{"formula": "P3_121 AlAsO4(0001) grown on P6_3/mmc MoSe2(0001)", "xc": "r2SCAN+rVV10", "work of interfacial separation [J/m2]": 0.290, "shortest nearest-neighbour distance across the interface [Å]": 2.88, "interfacial dipole [eV]": 0.374}
{"formula": "CuZn(110)/Zr-terminated ZrB2(0001)", "xc": "r2SCAN+rVV10", "work of separation (WoS) [J/m2]": 3.78, "work of adhesion (lesser of the work of separation and twice the metal surface energy) [J/m2]": 3.23, "wetting angle θ [degrees]": 0, "interfacial separation [Å]": 2.39}
{"formula": "SrCo2(PO4)2", "sg": "P-3", "xc": "r2SCAN+U", "ρ_calc [g/cc]": 3.51, "energy relative to the most stable decomposition products [meV/atom]": 15}
{"formula": "LaAu2Ge3", "sg": "I4/mmm", "xc": "r²SCAN", "Fermi-level DOS including spin-orbit effects [per eV per atom]": 0.32}
{"formula": "TiV2W", "sg": "P4/mmm", "xc": "r²SCAN", "optical absorption per unit volume of a small spherical particle in water between 400 and 700 nm [μm²/μm³]": 12, "optical absorption per unit volume of a small spherical particle in water between 700 and 1350 nm [μm²/μm³]": 5.2}
{"formula": "Ba2FeO4", "sg": "Pnma", "xc": "r2SCAN+U", "electron DOS effective mass [mₑ]": 6.6, "conduction-band effective DOS at room temperature [cm⁻³]": 4.2e+20, "energy separation to the next conduction band of the same spin [eV]": 0.00, "effective hole mass [mₑ]": 32, "mh* (DOS) [mₑ]": 19, "effective density of states in the valence band at room temperature [cm⁻³]": 2.1e+21}
{"formula": "DyIn3O6", "sg": "Ia-3", "case": "(111) surface", "xc": "r²SCAN", "remark": "4f levels left out", "surface ionization potential [eV]": 6.20}
{"formula": "RhCo3Al4", "sg": "P4/mmm", "case": "uniaxial strain ∥ [001]: +0.75%", "xc": "MACE-MPA-0 (machine-learned potential)", "energy difference ΔE with respect to the unstrained lattice [meV/atom]": 0.436, "tension-positive uniaxial stress [GPa]": 1.525}
{"formula": "Mg14CoNi", "sg": "Amm2", "xc": "r²SCAN", "magnetic moment [μ_B/atom]": 0.10}
{"formula": "BaSrGa2Al2", "sg": "P4mm", "xc": "r²SCAN", "isotropically averaged Drude plasma energy [eV]": 2.467, "basal-plane Drude plasma energy ħω_p [eV]": 2.964, "c-axis Drude plasma frequency [eV]": 0.825, "orientation-averaged ρλ product [10⁻¹⁶ Ω m²]": 56.30, "bulk resistivity × MFP, basal plane [10⁻¹⁶ Ω m²]": 39.90, "ρλ figure of merit for c-axis transport [10⁻¹⁶ Ω m²]": 317.0}
{"formula": "Ni2TiGe", "sg": "P6_3/mmc", "xc": "r²SCAN", "ΔEf [eV per atom]": -0.55}
{"formula": "L12 MnZn3", "sg": "Pm-3m", "xc": "r²SCAN", "Mn-site Vzz [×10²¹ V/m²]": 0.63, "quadrupole asymmetry parameter for manganese": 0.00, "size of the Mn NMR quadrupolar coupling CQ [MHz]": 5.01, "highest ν_NQR(Mn) [MHz]": 1.50, "Zn-site Vzz [×10²¹ V/m²]": 3.21, "quadrupole asymmetry parameter for zinc": 0.00}